DFT results

crystal, symmetry, method, result
EuNiAl4, Pmma, r2SCAN meta-GGA, unit cell volume (12 atoms) 213.0 Å³
rubidium rhenium chloride RbReCl4, No. 63, r2SCAN+rVV10, unit cell volume 1853 Å³; number of atoms in the cell 72
scandium hafnium germanide ScHfGe4, No. 6, r2SCAN meta-GGA, volume of the unit cell 108.3 Å³; number of atoms in the cell 6
TbZnSn2 intermetallic, No. 129, SevenNet-0 (machine-learned potential), conventional cell volume 189.5 Å³; number of atoms in the cell 8
magnesium cadmium zinc oxide Mg3CdZn3O7, No. 160, SevenNet-0 (machine-learned potential), "conventional cell volume (hexagonal axes, 42 atoms) 544.5 Å³"
Sn5C4Ge, I-4m2, HSE06 hybrid DFT, conventional cell volume 360.0 Å³; number of formula units Z 2
Ni4Al, I4/m, DFT (PBEsol), cell volume V 108.1 Å³; number of formula units Z 2
PdCu4 intermetallic, No. 84, r2SCAN meta-GGA, volume of the conventional unit cell (20 atoms) 244.4 Å³
Hf3As2S3, P-62m, revPBE, conventional cell volume 168.5 Å³; number of atoms in the cell 8; volume per atom 21.06 Å³
antifluorite Rb2Se, No. 225, DFT-LDA, unit cell volume 472.0 Å³; number of atoms in the cell 12
strontium nickel hafnium oxide SrNiHf2O6, No. 4, r2SCAN+U, unit cell volume (20 atoms) 239.4 Å³; volume per atom 11.97 Å³
strontium aluminum arsenide Sr3Al2As4, No. 15, r2SCAN+D3(BJ), volume of the unit cell 953.7 Å³; number of atoms in the cell 36
MnFePtNi5 intermetallic, No. 38, DFT (PBE), unit cell volume (Z = 2) 191.5 Å³
ZnHfN2, P3m1, DFT (PBEsol), unit-cell volume (4 atoms) 47.66 Å³
V4Mo3Fe, P4/mmm, r2SCAN meta-GGA, unit cell volume (Z = 1) 111.5 Å³
palladium boride PdB, No. 164, DFT (PBEsol), cell volume V (Z = 2) 43.32 Å³
orthorhombic CaSiN2, -, r2SCAN+rVV10, volume of the conventional unit cell (Z = 16) 761.6 Å³
CsPbBr3, Cmcm, PET-OMat-S (machine-learned potential), unit cell volume 814.7 Å³; number of formula units Z 4
zinc chromium vanadium oxide ZnCrVO5, No. 15, r2SCAN+U, cell volume (Z = 4) 379.8 Å³
Ir2CoAl3 intermetallic, No. 123, HSE06 hybrid DFT, unit cell volume 77.03 Å³; number of atoms in the cell 6
barium lutetium oxide Ba2Lu2O5, No. 123, r2SCAN meta-GGA, cell volume V (Z = 1) 154.5 Å³
Au, No. 229, DFT (PBEsol), conventional cell volume (2 atoms) 34.05 Å³
TiTaRu2Ga4 intermetallic, No. 99, r2SCAN-L, conventional cell volume 127.6 Å³; number of formula units Z 1
Fe5Ir intermetallic, No. 123, PET-OMat-S (machine-learned potential), conventional cell volume (6 atoms) 73.04 Å³